Calculated properties

Q: What does r²SCAN give for Zn₆AuZr₂ (P3̄m1, #164)?
A: The DOS at the Fermi level is 0.53 per eV per atom.

Q: What does r²SCAN give for Cu₂Fe₂Sr₃As₄ (P2/c, #13)?
A: The DOS at the Fermi level is 0.17 per eV per atom.

Q: What does r²SCAN give for Al₆Cu₃Rh (P3m1, #156)?
A: The DOS at the Fermi level is 0.16 per eV per atom.

Q: What does r²SCAN give for Er2Ni2In (P4/mbm)?
A: The DOS at the Fermi level is 0.56 per eV per atom.

Task: estimate the r²SCAN result for Sn₄Ni₂Co (R3̄m, #166).
Answer: DOS at the Fermi level 0.42 per eV per atom

Task: estimate the r²SCAN result for VTi₄S₈ (C2/m, #12).
Answer: DOS at the Fermi level 0.41 per eV per atom

Q: What does r²SCAN give for CoHf₂Ge (Amm2, #38)?
A: The DOS at the Fermi level is 0.51 per eV per atom.

Q: What does r²SCAN give for SnMgLa (P6₃/mmc, #194)?
A: The DOS at the Fermi level is 0.60 per eV per atom.

Task: estimate the r²SCAN result for InGa (P21/m).
Answer: DOS at the Fermi level 0.35 per eV per atom

Task: estimate the r²SCAN result for Zn₅IrZr₆ (Cmmm, #65).
Answer: DOS at the Fermi level 0.46 per eV per atom

Q: What does r²SCAN give for Ir₃Fe₂Cr (Cmmm, #65)?
A: The DOS at the Fermi level is 0.56 per eV per atom.

Task: estimate the r²SCAN result for W2Pd3Pt (Pmm2).
Answer: DOS at the Fermi level 0.54 per eV per atom

Task: estimate the r²SCAN result for PtRhNi (Cm, #8).
Answer: DOS at the Fermi level 1.14 per eV per atom

Task: estimate the r²SCAN result for Ti₃C₂ MXene (P6₃/mmc, #194).
Answer: DOS at the Fermi level 0.27 per eV per atom

Task: estimate the r²SCAN result for CuAg₄F₅ (I4/m, #87).
Answer: DOS at the Fermi level 0.17 per eV per atom

Q: What does r²SCAN give for CuNi₃ (P6̄m2, #187)?
A: The DOS at the Fermi level is 0.85 per eV per atom.

Q: What does r²SCAN give for PdIr₂Mg₈ (Immm, #71)?
A: The DOS at the Fermi level is 0.40 per eV per atom.

Task: estimate the r²SCAN result for Sr₄GeSi₃ (Pmm2, #25).
Answer: DOS at the Fermi level 0.27 per eV per atom

Task: estimate the r²SCAN result for Ba₅Si₆ (Cmmm, #65).
Answer: DOS at the Fermi level 0.45 per eV per atom

Q: What does r²SCAN give for Ru₂LaAs₂ (P4/nmm, #129)?
A: The DOS at the Fermi level is 0.63 per eV per atom.

Q: What does r²SCAN give for Hf2Cu2Zn15 (R-3m)?
A: The DOS at the Fermi level is 0.25 per eV per atom.

Q: What does r2SCAN+U give for CrGa₂NiO₆ (C2/c, #15)?
A: The DOS at the Fermi level is 0.032 per eV per atom.

Q: What does r²SCAN give for Al₂RhSr (Cmcm, #63)?
A: The DOS at the Fermi level is 0.49 per eV per atom.

Q: What does r²SCAN give for Ni₄SrSbAs₂ (P4/mmm, #123)?
A: The DOS at the Fermi level is 0.70 per eV per atom.

Task: estimate the r²SCAN result for Zn₄ZrY₅ (P4/mmm, #123).
Answer: DOS at the Fermi level 0.91 per eV per atom

Task: estimate the r²SCAN result for BePt₂Nb (P4/mmm, #123).
Answer: DOS at the Fermi level 0.38 per eV per atom

Task: estimate the r²SCAN result for Mg₁₀CaLi₂ (Fmmm, #69).
Answer: DOS at the Fermi level 0.58 per eV per atom

Q: What does r²SCAN give for U3Pt4 (R-3)?
A: The DOS at the Fermi level is 1.33 per eV per atom.

Task: estimate the r²SCAN result for TiCrIr2B2 (P-62m).
Answer: DOS at the Fermi level 0.31 per eV per atom

Q: What does r²SCAN give for Pt₅RhY₈ (I4̄, #82)?
A: The DOS at the Fermi level is 0.50 per eV per atom.

Q: What does r²SCAN give for BiNb₂Ti₄ (C2, #5)?
A: The DOS at the Fermi level is 0.96 per eV per atom.

Task: estimate the r²SCAN result for ZnAuTa₄C₂ (P6̄m2, #187).
Answer: DOS at the Fermi level 0.47 per eV per atom